First-principles data

ScCoZn3 [P-1]
functional: r²SCAN
E above hull: 102 meV/atom
cohesive energy per atom: 2.82 eV/atom
density of states at the Fermi energy: 0.51 per eV per atom
bare electronic specific heat coefficient γ: 5.95 mJ/(mol K²)
density: 6.65 g/cc

Ru5Rh [Cm]
functional: r²SCAN
E above hull: 7 meV/atom
cohesive energy per atom: 6.15 eV/atom
density of states at the Fermi energy: 0.82 per eV per atom
bare electronic specific heat coefficient γ: 11.58 mJ/(mol K²)
density: 12.45 g/cc

ZrNi6In [P4/mmm]
functional: r²SCAN
E above hull: 45 meV/atom
cohesive energy per atom: 4.74 eV/atom
density of states at the Fermi energy: 0.58 per eV per atom
bare electronic specific heat coefficient γ: 10.96 mJ/(mol K²)
density: 9.13 g/cc

Ti2RuNiAl2 [P-6m2]
functional: PBEsol+DMFT
electronic specific heat coefficient: 12.534 mJ/(mol K²)

C40 TaGe2
functional: r2SCAN, quasi-harmonic to first order, at constant pressure, with the electrons' part, if any
C_p(300 K) from r2SCAN: 72.6 J/(mol K)

Mg2ZrNbN4 [P2/m]
functional: r²SCAN
E above hull: 69 meV/atom
cohesive energy per atom: 5.73 eV/atom
density of states at the Fermi energy: 0.22 per eV per atom
bare electronic specific heat coefficient γ: 4.16 mJ/(mol K²)
density: 5.49 g/cc

Hf2RhPd [C2/m]
functional: r²SCAN
E above hull: 1 meV/atom
cohesive energy per atom: 6.38 eV/atom
density of states at the Fermi energy: 0.64 per eV per atom
bare electronic specific heat coefficient γ: 6.08 mJ/(mol K²)
density: 13.01 g/cc
formation energy E_f calculated with spin–orbit coupling (SOC): -0.817 eV/atom

La2Ir5P3 [Ibam]
functional: r²SCAN
E above hull: 20 meV/atom
cohesive energy per atom: 6.37 eV/atom
density of states at the Fermi energy: 0.58 per eV per atom
bare electronic specific heat coefficient γ: 13.6 mJ/(mol K²)
density: 12.69 g/cc
formation energy E_f calculated with spin–orbit coupling (SOC): -0.992 eV/atom

Ba3AlS4Cl [Pnma]
functional: r2SCAN+rVV10
heat capacity C_v at 50 K: 81.0 J/(mol K)
heat capacity C_v at 100 K: 144.9 J/(mol K)
heat capacity C_v at 200 K: 190.8 J/(mol K)
heat capacity C_v at 298 K: 207.0 J/(mol K)
heat capacity C_v at 600 K: 219.6 J/(mol K)
heat capacity C_v at 1000 K: 222.3 J/(mol K)

NaHg2O2I [P6_222]
functional: r²SCAN
S_vib(50 K): 48.0 J/(mol K)
S_vib(100 K): 102.6 J/(mol K)
S_vib(200 K): 177.0 J/(mol K)
S_vib(298 K): 228.0 J/(mol K)
S_vib(600 K): 325.8 J/(mol K)
S_vib(1000 K): 400.8 J/(mol K)

CoInAl2 [Cmcm]
functional: PBEsol+DMFT
electronic specific heat coefficient: 4.700 mJ/(mol K²)

Ti2GaN [P6_3/mmc], +2.25% strain along [0001], no Poisson relaxation
functional: PBEsol+DMFT
electronic specific heat coefficient: 4.904 mJ/(mol K²)

Ba2Ni2CuN2 [Cmce]
functional: r²SCAN
cohesive energy per atom: 4.29 eV/atom
density of states at the Fermi energy: 0.30 per eV per atom
bare electronic specific heat coefficient γ: 5.04 mJ/(mol K²)
density: 5.83 g/cc

Ba6Bi2AsS [P2_1/c]
functional: r2SCAN+rVV10
E above hull: 74 meV/atom
cohesive energy per atom: 3.85 eV/atom
density of states at the Fermi energy: 0.38 per eV per atom
bare electronic specific heat coefficient γ: 8.9 mJ/(mol K²)
density: 5.25 g/cc
formation energy E_f calculated with spin–orbit coupling (SOC): -1.382 eV/atom

V3As2 [P4/m], -4.5% equibiaxial strain in (110)
functional: PBEsol+DMFT
electronic specific heat coefficient: 19.320 mJ/(mol K²)

NiCrTe4 [P2/m]
functional: r2SCAN+rVV10
E above hull: 23 meV/atom
cohesive energy per atom: 3.40 eV/atom
density of states at the Fermi energy: 0.34 per eV per atom
bare electronic specific heat coefficient γ: 4.74 mJ/(mol K²)
density: 7.00 g/cc
formation energy E_f calculated with spin–orbit coupling (SOC): -0.294 eV/atom

CaMg2Si2 [I4/mmm]
functional: r²SCAN
E above hull: 29 meV/atom
cohesive energy per atom: 3.31 eV/atom
density of states at the Fermi energy: 0.28 per eV per atom
bare electronic specific heat coefficient γ: 3.35 mJ/(mol K²)
density: 2.25 g/cc

ZrAu6In [Pmm2]
functional: r²SCAN
E above hull: 54 meV/atom
cohesive energy per atom: 3.89 eV/atom
density of states at the Fermi energy: 0.40 per eV per atom
bare electronic specific heat coefficient γ: 7.60 mJ/(mol K²)
density: 15.72 g/cc
formation energy E_f calculated with spin–orbit coupling (SOC): -0.321 eV/atom

Mg6Sn2Si [Immm]
functional: r²SCAN
heat capacity C_v at 50 K: 49.5 J/(mol K)
heat capacity C_v at 100 K: 128.7 J/(mol K)
heat capacity C_v at 200 K: 191.7 J/(mol K)
heat capacity C_v at 298 K: 208.8 J/(mol K)
heat capacity C_v at 600 K: 220.5 J/(mol K)
heat capacity C_v at 1000 K: 223.2 J/(mol K)

La7Co2Ga2 [Cmmm]
functional: r²SCAN
E above hull: 116 meV/atom
cohesive energy per atom: 4.06 eV/atom
density of states at the Fermi energy: 0.84 per eV per atom
bare electronic specific heat coefficient γ: 21.8 mJ/(mol K²)
density: 6.40 g/cc

TcIr [P-6m2]
functional: r²SCAN
E above hull: 92 meV/atom
cohesive energy per atom: 6.92 eV/atom
density of states at the Fermi energy: 0.71 per eV per atom
bare electronic specific heat coefficient γ: 3.34 mJ/(mol K²)
density: 17.09 g/cc
formation energy E_f calculated with spin–orbit coupling (SOC): -0.234 eV/atom

Co7Ag [Fmm2], +3% equibiaxial strain in (001)
functional: PBEsol+DMFT
electronic specific heat coefficient: 173.20 mJ/(mol K²)

Ba4MnSn3O12 [Im-3m]
functional: r2SCAN+U
S_vib(50 K): 28 J/(mol K)
S_vib(100 K): 118 J/(mol K)
S_vib(200 K): 308 J/(mol K)
S_vib(298 K): 460 J/(mol K)
S_vib(600 K): 772 J/(mol K)
S_vib(1000 K): 1020 J/(mol K)

SrNi4Ga6 [P-6m2]
functional: r²SCAN
E above hull: 81 meV/atom
cohesive energy per atom: 3.79 eV/atom
density of states at the Fermi energy: 0.34 per eV per atom
bare electronic specific heat coefficient γ: 8.7 mJ/(mol K²)
density: 7.41 g/cc